{"compound": "spinel magnesium gallate", "method": "r2SCAN", "mean lattice thermal conductivity at 300 K [W/(m K)]": 24.35, "mean lattice thermal conductivity at 300 K with a single isotope of each element [W/(m K)]": 24.64, "experimental value": "thermal conductivity 16.26 W/(m K) (spinel, single crystal, 298 K)"}
{"compound": "NbNi6Te2", "space_group": "I4mm", "method": "r2SCAN", "unscreened plasma energy of free electrons [eV]": 3.01, "least unscreened plasma energy over polarisations [eV]": 2.01, "lowest plasmon [eV]": 16.83, "plasmonic quality −ε1/ε2 at 633 nm": 0.02, "sunlight absorbed by an opaque piece [%]": 41, "daylight through a 10 nm film [%]": 20}
{"compound": "Al4SbAs3", "space_group": "P-43m", "system": "Sb on Al's site", "method": "r2SCAN+rVV10 with HSE06 band edges", "zero phonon line (electron capture at charge +2) [eV]": 0.74, "relaxation energy (electron capture at charge +2) [eV]": 0.24, "mean phonon energy (electron capture at charge +2) [meV]": 25, "lower bound on the Huang Rhys factor (electron capture at charge +2)": 9.7, "classical barrier to nonradiative capture (electron capture at charge +2) [eV]": 0.26, "emission peak if radiative (electron capture at charge +2) [eV]": 0.50}
{"compound": "Rb2NaBeF6", "space_group": "Fm-3m", "method": "r2SCAN", "calculated band gap [eV]": 0.0}
{"compound": "Cr2Si", "space_group": "I4/mmm", "method": "r2SCAN", "density [g/cm³]": 6.24, "cohesive energy [eV/atom]": 3.95, "states at Fermi level [per eV per atom]": 1.029}
{"compound": "Ni2Pt9Zn", "space_group": "P4/mmm", "method": "r2SCAN", "largest spin moment within a sphere [μB]": 1.04}
{"compound": "BiSbSe3", "space_group": "Pmn21", "system": "two-dimensional crystal, thickness 1 layer", "method": "PET-OMat-S+D3(BJ) (machine-learned potential)", "cleavage energy [J/m2]": 0.5}
{"compound": "Y2Al3Si2(001) surface", "space_group": "C2/m", "system": "slab thickness = 6.4 Å", "method": "PBEsol", "surface energy [J/m2]": 1.4}
{"compound": "ScAl3 (111) (Pm-3m)/Li2O (111) (Fm-3m) stack", "method": "r2SCAN+rVV10", "remark": "this method failed a lab check: work of separation", "work of separation [J/m²]": 0.75}
{"compound": "K2Zn2Be2Si3O11", "space_group": "Imma", "system": "at 300 K", "method": "r2SCAN", "lattice thermal conductivity (a) [W/(m K)]": 3.3, "lattice thermal conductivity (b) [W/(m K)]": 2.5, "lattice thermal conductivity (c) [W/(m K)]": 1.9}
{"compound": "MgAl2TeSe3", "space_group": "P1", "method": "r2SCAN and r2SCAN+rVV10", "largest Pockels coefficient [pm/V]": 2.85, "largest n3r [pm/V]": 35.8, "largest n3r over the permittivity along the field [pm/V]": 4.55}
{"compound": "Cs2KPuBr6", "space_group": "Fm-3m", "method": "r2SCAN+rVV10", "formation energy [eV/atom]": -2.0}
{"compound": "La5Y3O12", "space_group": "I212121", "method": "r2SCAN", "remark": "signs depend on the cell's orientation", "Pockels coefficient (r41) [pm/V]": 0.45, "Pockels coefficient (r52) [pm/V]": 0.34, "Pockels coefficient (r63) [pm/V]": 0.24}
{"compound": "LiMgFeO3", "space_group": "Imm2", "system": "uniaxially strained by +1.5% along [001]", "method": "LMBJ", "net magnetic moment [μB/atom]": 0.0}
{"compound": "ZrSiO4 (110) (I41/amd)/FeGa3 (101) (P42/mnm) interface", "method": "r2SCAN+rVV10 with HSE06 band edges", "valence offset (film less substrate) [eV]": -3.71, "conduction offset (film less substrate) [eV]": 1.85}
{"compound": "Sc4Ir2Au", "space_group": "R-3m", "system": "Nb substituting for Sc (11-fold site), 1 in 16", "method": "r2SCAN", "density of states within about 0.4 eV of the Fermi level [states/eV per atom]": 0.513}
{"compound": "Mg3Mn3Se4Te2", "space_group": "P3m1", "system": "lattice parameters set to Mg3Zn3Se4Te2 values", "method": "PET-OMat-S (machine-learned potential)", "lowest optical phonon at the zone centre (negative if imaginary) [cm⁻¹]": 18.85}
{"compound": "Ca2SnSe4", "space_group": "Cmmm", "method": "G0W0 from r2SCAN (with r2SCAN's spin-orbit coupling added)", "calculated least direct gap by G0W0 with spin-orbit coupling [eV]": 1.63, "calculated excess of the least direct gap over the band gap by G0W0 with spin-orbit coupling [eV]": 0.00}
{"compound": "BaCaO2", "space_group": "Pnma", "system": "at 600 K", "method": "r2SCAN", "lattice thermal conductivity [W/(m K)]": 2.0, "isotopically pure lattice thermal conductivity [W/(m K)]": 2.0, "lattice thermal conductivity in 100 nm grains [W/(m K)]": 1.7, "lattice thermal diffusivity [mm²/s]": 0.87, "isochoric heat capacity [MJ/(m³ K)]": 2.28, "heat capacity weighted anharmonic linewidth percent of frequency": 6.5}
{"compound": "Ti5Co4Rh", "space_group": "P4/mmm", "method": "r2SCAN", "elastic constant (C11) [GPa]": 273, "elastic constant (C12) [GPa]": 110, "elastic constant (C13) [GPa]": 116, "elastic constant (C33) [GPa]": 286, "elastic constant (C44) [GPa]": 85.3, "elastic constant (C66) [GPa]": 86.3}
{"compound": "ScZrTi2As2(101) surface", "space_group": "I4mm", "system": "top layer Sc, then As", "method": "r2SCAN", "work function [eV]": 3.1}
{"compound": "BaNi3Ag2", "space_group": "P6/mmm", "method": "r2SCAN", "calculated band gap [eV]": 0.0}
{"compound": "Ca2Ti2SnSiO10", "space_group": "C2", "system": "+1.5% biaxial strain in the (010) plane", "method": "HSE06", "calculated smallest direct gap [eV]": 4.432, "energy relative to the unstrained cell [meV/atom]": 3.291, "mean in-plane stress, positive in tension [GPa]": 2.756}
{"compound": "iron monosilicide", "space_group": "C2/m", "method": "r2SCAN", "Neel temperature [K]": 924, "mean field temperature [K]": 1220, "Curie Weiss temperature [K]": 543, "magnon bandwidth [meV]": 731, "fastest magnon speed [km/s]": 70, "slowest magnon speed [km/s]": 59, "experimental value": "FeSi (P213): Curie-Weiss temperature -149 K"}
{"compound": "InVO(PO4)", "space_group": "P-1", "method": "r2SCAN+U", "elastic constant (C11) [GPa]": 204, "elastic constant (C12) [GPa]": 68.9, "elastic constant (C13) [GPa]": 71.7, "elastic constant (C22) [GPa]": 278, "elastic constant (C23) [GPa]": 55.3, "elastic constant (C33) [GPa]": 183}
{"compound": "ScMoGe", "space_group": "P4/nmm", "method": "r2SCAN", "wavelength (dip in reflectance) [nm]": 530, "reflectance (dip in reflectance) [%]": 50}
{"compound": "Sr2CaRhO6", "space_group": "P21/c", "method": "r2SCAN", "rms displacement at 298 K (Sr, a) [Å]": 0.094, "rms displacement at 298 K (Sr, b) [Å]": 0.093, "rms displacement at 298 K (Sr, c) [Å]": 0.093, "rms displacement at 298 K (Ca, a) [Å]": 0.074, "rms displacement at 298 K (Ca, b) [Å]": 0.073, "rms displacement at 298 K (Ca, c) [Å]": 0.075}
{"compound": "Bi2OS2", "space_group": "P4/nmm", "system": "(001)-plane biaxial strain: +1%", "method": "rVV10", "remark": "without LO-TO splitting", "highest zone-center phonon frequency [cm-1]": 438}
{"compound": "In2SnS", "space_group": "P1", "method": "r2SCAN", "density [g/cm³]": 5.022, "mean distance to the nearest neighbour [Å]": 2.684, "lattice constant a [Å]": 7.559, "lattice constant b [Å]": 7.677, "lattice constant c [Å]": 9.106}
{"compound": "BaSrCoNiO6", "space_group": "F-43m", "method": "PBEsol+SOC", "net magnetic moment [μB/atom]": 0.3}
{"compound": "Zr3NbO", "space_group": "Pm-3m", "method": "r2SCAN", "permittivity at 633 nm (ε1)": -4.8, "permittivity at 633 nm (ε2)": 23}
{"compound": "simple cubic barium bismuthate", "method": "r2SCAN", "states at the Fermi level per eV per atom of its element (Ba 5d)": 0.002, "states at the Fermi level per eV per atom of its element (Bi 6s)": 0.21, "states at the Fermi level per eV per atom of its element (Bi 6p)": 0.056, "states at the Fermi level per eV per atom of its element (O 2p)": 0.16}